compound, symmetry, system, method, theoretical band gap [eV]
rhombohedral CsK2Au3Sb2, R-3m, -, evGW0, 1.7
rhombohedral AgIn27As27I, R3, -, HSEsol, 0.3
rhombohedral Nb2RuCo3, R-3m, +1.5% biaxial strain in the (0001) plane, rVV10, 0.0
triclinic C9H10N4O2, P-1, -, HSE06, 3.0